Simulation summary

| compound | space group | method | result |
|---|---|---|---|
| ZnFe5O8 | P2221 | r2SCAN+U | cell volume V (28 atoms) 299.3 Å³ |
| KBS2O8 | C2 | DFT (r2SCAN) | cell volume V 313.0 Å³; number of formula units Z 2 |
| ilmenite-type zinc metagermanate | - | SevenNet-0 (machine-learned potential) | cell volume V (hexagonal axes) 310.5 Å³; number of atoms in the cell 30; volume per atom 10.35 Å³ |
| KLi2Bi | Pmmn | r2SCAN+rVV10 | cell volume V (8 atoms) 227.7 Å³ |
| CdCoAl4O8 | F-43m | hybrid DFT (HSE06) | cell volume V (56 atoms) 559.2 Å³ |
| SiSbBr | P3m1 | DFT-LDA | cell volume V 76.12 Å³; number of atoms in the cell 3; volume per atom 25.37 Å³ |
| KBOS | C2 | DFT (PBE) | cell volume V 569.5 Å³; number of atoms in the cell 24 |
| cerium tetraboride (CeB4) | P4/mbm | r2SCAN+rVV10 | cell volume V 209.0 Å³; number of atoms in the cell 20 |
| AgMg2InS4 | Pmn21 | DFT (r2SCAN) | cell volume V 378.6 Å³; number of formula units Z 2 |
| ZrO2 | Pca21 | PET-OMAD-S+D3(BJ) (machine-learned potential) | cell volume V 132.1 Å³; number of atoms in the cell 12 |
| Sn6Se4S | C2 | DFT (PBEsol) | cell volume V 564.1 Å³; number of formula units Z 2; volume per atom 25.64 Å³ |
| InGaN2 | Cm | MACE-MPA-0 (machine-learned potential) | cell volume V 330.3 Å³; number of formula units Z 6; volume per atom 13.76 Å³ |